DFT results

La6 O11 Sr2 (C2/m) was studied in r²SCAN, where its unit-cell volume equals 667.3 Å³, its number of atoms in the cell equals 38 and its volume per atom equals 17.56 Å³.
Ca1 Na1 O4 P1 (Cmcm) was studied in r2SCAN+U, where its unit-cell volume (28 atoms) equals 351.7 Å³ and its volume per atom equals 12.56 Å³.